Calculated properties

[MACE-MPA-0+D3(BJ) (machine-learned potential)] Au2BrI [P4_2cm]: unit-cell volume = 241.0 Å³, number of atoms in the cell = 8, volume per atom = 30.13 Å³
[HSEsol] Sc2HfCo3 intermetallic [P4/mmm]: conventional cell volume (6 atoms) = 94.07 Å³
[DFT (r2SCAN)] Al6As4O15 [P-1]: cell volume V = 646.0 Å³, number of atoms in the cell = 50
[r2SCAN+rVV10] Pt2PoSe3 [C2/m]: unit cell volume = 595.7 Å³, number of atoms in the cell = 24
[PET-OMat-S (machine-learned potential)] gadolinium scandium antimonide (GdScSb4) [Amm2]: unit cell volume = 314.6 Å³, number of formula units Z = 2, volume per atom = 26.22 Å³
[DFT (r2SCAN)] manganese iridium copper telluride (Mn3IrCu3Te) [C2/m]: unit cell volume (Z = 2) = 230.1 Å³
[DFT (r2SCAN)] niobium gallium antimonide (Nb7Ga24Sb) [P4/mmm]: cell volume V (Z = 1) = 518.4 Å³
[DFT (r2SCAN)] Nd8TaO4(AsO4)7 [P1]: unit cell volume = 645.6 Å³, number of formula units Z = 1, volume per atom = 13.45 Å³
[DFT-PBE] Ag6STeCl2 [C2]: unit cell volume (20 atoms) = 492.7 Å³
[r2SCAN+U] iron rhodium oxide (FeRhO3) [Pna2_1]: unit cell volume = 200.2 Å³, number of atoms in the cell = 20
[DFT-PBE] TiSiC2 [R3m]: volume of the unit cell (hexagonal axes, 12 atoms) = 142.6 Å³
[hybrid DFT (HSE06)] magnesium selenite [C2/c]: cell volume = 2218 Å³, number of formula units Z = 32
[PBE+U] europium gallium telluride (EuGa2Te4) [Cccm]: unit cell volume = 947.8 Å³, number of formula units Z = 4
[LDA+U] lithium calcium indium fluoride (LiCaInF6) [P-31c]: unit cell volume = 226.5 Å³, number of formula units Z = 2
[DFT-PBE] scandium hafnium oxide (Sc2Hf5O13) [P1]: volume of the unit cell = 274.2 Å³, number of formula units Z = 1
[r2SCANh] silver copper indium sulfide (AgCuIn2S4) [I-4]: volume of the conventional unit cell = 364.8 Å³, number of atoms in the cell = 16
[DFT (r2SCAN)] Mg2Au intermetallic [Pnma]: volume of the conventional unit cell = 226.4 Å³, number of atoms in the cell = 12, volume per atom = 18.87 Å³
[MS-B86bl] niobium ruthenium arsenide (NbRuAs) [F-43m]: unit cell volume = 208.0 Å³, number of atoms in the cell = 12, volume per atom = 17.33 Å³
[MS0] cesium arsenide [Fm-3m]: unit cell volume = 709.6 Å³, number of formula units Z = 4
[DFT (r2SCAN)] lithium copper phosphide (LiCu2P) [P-3m1]: unit cell volume = 103.6 Å³, number of formula units Z = 2
[MACE-MPA-0 (machine-learned potential)] NaCl-type neptunium monoselenide: unit cell volume (Z = 4) = 194.2 Å³
[r2SCAN+rVV10] lanthanum technetium bromide (La10Tc2Br15) [P-1]: volume of the unit cell (Z = 1) = 949.6 Å³
[DFT-PBE] potassium lutetium selenide (KLuSe2) [R-3m]: unit cell volume (hexagonal axes) = 341.5 Å³, number of formula units Z = 3
[DFT-PBE] ScBi2AlO6 [R3]: unit cell volume (hexagonal axes) = 492.4 Å³, number of atoms in the cell = 30
[DFT (r2SCAN)] BaAs2P [C2/m]: unit-cell volume = 435.3 Å³, number of formula units Z = 4
[BEEF-vdW] PbInI3 [R-3]: volume of the conventional unit cell (hexagonal axes) = 1495 Å³, number of atoms in the cell = 30
[DFT-PBEsol] mercury cadmium zinc sulfide (HgCd2Zn2S5) [R3m]: cell volume (hexagonal axes) = 687.5 Å³, number of formula units Z = 3
[DFT (r2SCAN)] scandium iridium silicide (ScIrSi) [Pnma]: unit cell volume = 190.9 Å³, number of formula units Z = 4, volume per atom = 15.91 Å³
[DFT (r2SCAN)] HfZr intermetallic [P-6m2]: unit cell volume (6 atoms) = 135.0 Å³
[DFT (r2SCAN)] ZrTiNi2Sn2 [Pm]: unit-cell volume (24 atoms) = 435.1 Å³, volume per atom = 18.13 Å³
[PET-MAD-S 1.6 (machine-learned potential)] cubic double perovskite strontium aluminum tantalate: cell volume = 472.2 Å³, number of formula units Z = 4
[DFT (r2SCAN)] LiTaAl2 intermetallic [P4/mmm]: cell volume V = 61.24 Å³, number of atoms in the cell = 4